First-principles data

| crystal | space group | functional | DOS near EF (about ±0.2 eV) [states/eV per atom] |
|---|---|---|---|
| C4 Ta2 V1 W1 | #25 | optPBE-vdW | 0.814 |